Calculated properties

| crystal | space group | theory | result |
|---|---|---|---|
| BSe (boron monoselenide) | R-3m | r²SCAN+D3(BJ) | conventional cell volume (hexagonal axes) 194.1 Å³; number of formula units Z 6 |
| HfSnTe3S | Pm | LDA | unit cell volume 170.3 Å³; number of formula units Z 1; volume per atom 28.38 Å³ |